DFT results

La2InAl2 [P4/mbm] by DFT-r2SCAN → energy above hull 79 meV/atom, cohesive energy 4.00 eV/atom, states at Fermi level 0.93 per eV per atom, unenhanced Sommerfeld coefficient 11.00 mJ/(mol K²), density 5.43 g/cm³
orthorhombic BaNi$_2$In$_5$ [Immm, orthorhombic] by DFT-r2SCAN → energy above hull 28 meV/atom, cohesive energy 3.28 eV/atom, states at Fermi level 0.31 per eV per atom, unenhanced Sommerfeld coefficient 5.92 mJ/(mol K²), density 7.51 g/cm³